Calculated properties

Task: estimate the DFT-LDA result for InAlBSb3 (Cc).
Answer: unit cell volume (24 atoms) 619.2 Å³

Task: estimate the PET-OMat-S (machine-learned potential) result for RuPdSi2 (Pmc21).
Answer: cell volume V (Z = 2) 113.8 Å³ and volume per atom 14.22 Å³

Q: What does DFT (PBEsol) give for monoclinic TaIrO4 (P21/c)?
A: The volume of the unit cell is 121.6 Å³, the number of formula units Z is 2 and the volume per atom is 10.14 Å³.

Task: estimate the r2SCAN meta-GGA result for orthorhombic Ta5NbIr4Pt2Al4Sb2 (Amm2).
Answer: cell volume 618.1 Å³, number of formula units Z 2 and volume per atom 17.17 Å³

Task: estimate the r2SCAN+rVV10 result for rhombohedral Sr4Se3 (R-3m).
Answer: unit cell volume (hexagonal axes) 721.1 Å³ and number of atoms in the cell 21

Task: estimate the r2SCAN meta-GGA result for cubic Ru2ZrGe (Fm-3m).
Answer: cell volume V 243.5 Å³ and number of formula units Z 4

Task: estimate the r2SCAN meta-GGA result for tetragonal PbZnS2 (I-42d).
Answer: volume of the conventional unit cell 378.3 Å³ and number of formula units Z 4

Task: estimate the HSE06 hybrid DFT result for tetragonal indium monotelluride.
Answer: unit cell volume (16 atoms) 528.4 Å³ and volume per atom 33.02 Å³

Q: What does r2SCAN+D4 give for wakefieldite (cerium vanadate)?
A: The cell volume (24 atoms) is 350.6 Å³ and the volume per atom is 14.61 Å³.

Q: What does SevenNet-l3i5 (machine-learned potential) give for trigonal ordered In0.25Al0.75As (P3m1)?
A: The unit-cell volume is 200.8 Å³ and the number of atoms in the cell is 8.

Task: estimate the DFT (PBEsol) result for tetragonal Y2NiAl4Ge2 (I4/mmm).
Answer: cell volume 324.3 Å³ and number of atoms in the cell 18

Q: What does r2SCAN+rVV10 give for In2SeS (P-6m2)?
A: The cell volume V (8 atoms) is 224.2 Å³.

Task: estimate the DFT (PBE) result for tetragonal AlV (P4/mmm).
Answer: volume of the conventional unit cell (2 atoms) 28.59 Å³

Q: What does DFT (PBE) give for FePt2Li (P4/mmm) (remark: not the ground state)?
A: The volume of the conventional unit cell (Z = 1) is 55.37 Å³.

Q: What does PET-MAD-S 1.6 (machine-learned potential) give for trigonal Cd2ZnS3 (P3m1)?
A: The unit cell volume is 140.1 Å³ and the number of formula units Z is 1.

Task: estimate the SevenNet-l3i5 (machine-learned potential) result for tetragonal LiMnAs (P4/nmm).
Answer: unit cell volume 88.29 Å³ and number of atoms in the cell 6